Computed values

crystal & space group & method & result \\
\hline
In3Ga3Sb2As3P & Cm, no. 8 & r²SCAN+D3(BJ)-ATM & unit cell volume 639.9 Å³; number of atoms in the cell 24; volume per atom 26.66 Å³ \\
SrAm2(PO4)2 & R-3m, no. 166 & r2SCAN meta-GGA & unit cell volume (hexagonal axes, 39 atoms) 505.0 Å³ \\
OsB (osmium monoboride) & P63/mmc, no. 194 & r2SCAN meta-GGA & unit cell volume (Z = 2) 41.36 Å³ \\
LiLa2ZnGa2 & P-6m2, no. 187 & DFT (PBE) & unit cell volume (6 atoms) 144.9 Å³ \\
TlSbS2 & R3 & r²SCAN+rVV10 & unit cell volume (hexagonal axes) 1264 Å³; number of formula units Z 12 \\
TaVO4 & P-421m, no. 113 & MACE-MPA-0 (machine-learned potential) & unit cell volume 138.4 Å³; number of formula units Z 2 \\
Li2Bi2O2SSe & P4mm & r²SCAN+D3(BJ) & unit cell volume 134.0 Å³; number of formula units Z 1 \\
Ti2CN & P4/mmm & r2SCAN meta-GGA & unit cell volume 39.11 Å³; number of atoms in the cell 4 \\
2H-ScCuO2 & P63/mmc & DFT (PBEsol) & unit cell volume 100.2 Å³; number of formula units Z 2; volume per atom 12.53 Å³ \\
Si3Sn & C2/m & HSE06 hybrid DFT & unit cell volume 373.6 Å³; number of formula units Z 4 \\
Zr6GaP2 & P-62m, no. 189 & HSE06 hybrid DFT & unit cell volume 172.5 Å³; number of atoms in the cell 9 \\
Cs2NiBi2 & Cmcm, no. 63 & DFT (PBE) & unit cell volume (20 atoms) 819.6 Å³ \\